First-principles data

crystal; space group; theory; remark; result
TaOs; Pm-3m; r2SCAN; -; "unit cell volume 31.84 Å³; number of formula units Z 1"
Ag3 Cu1 F8; R-3m; r2SCAN; -; "unit cell volume (hexagonal axes) 455.0 Å³; number of atoms in the cell 36; volume per atom 12.64 Å³"
SrCu4As2; R-3m; r2SCAN+rVV10; -; unit cell volume (hexagonal axes, Z = 3) 348.4 Å³
GeSi3; P-4m2; rSCAN; -; "unit cell volume 82.88 Å³; number of formula units Z 1"
Al1 Cu1 Ni2 Te4; I-4; PET-OMat-S (machine-learned potential); -; unit cell volume (16 atoms) 408.0 Å³
S1 Se3 Sn4; Pm; rev-vdW-DF2; -; "unit cell volume 213.5 Å³; number of formula units Z 1; volume per atom 26.69 Å³"
Li1 N3 Sr2 Ti1; P4/nmm; r2SCAN; -; "unit cell volume 203.8 Å³; number of atoms in the cell 14"
V2Fe3Si; P63/mmc; PBEsol; -; unit cell volume (Z = 2) 138.0 Å³
(CH4ON2)2(As4O6); P42/nmc; HSE06+D3; -; unit cell volume (Z = 2) 788.3 Å³
LuSc3C2Cl4; Pm; rVV10; doubtful: it relaxed to a cell whose proportions differ from the given one's by over 8%; unit cell volume (10 atoms) 187.9 Å³
lanthanum nickel carbide; Amm2; r2SCAN; -; "unit cell volume 111.3 Å³; number of formula units Z 2"
Mg2La2Sb2P; I4/mmm; r2SCAN+D3(BJ)-ATM; -; unit cell volume (Z = 2) 386.0 Å³
SrAgGe3; I4mm; r2SCAN; -; "unit cell volume 219.3 Å³; number of atoms in the cell 10"
Br8 Li2 Pa1 Pb1; P-1; r2SCAN+rVV10; -; "unit cell volume 382.8 Å³; number of atoms in the cell 12"
δ-HAlO2; Pnnm; PET-MAD-S 1.6 (machine-learned potential); -; "unit cell volume (8 atoms) 55.17 Å³; volume per atom 6.896 Å³"
O40 Pd7 Se16 Sr1; P-1; HSE06+D3; -; "unit cell volume (64 atoms) 938.2 Å³; volume per atom 14.66 Å³"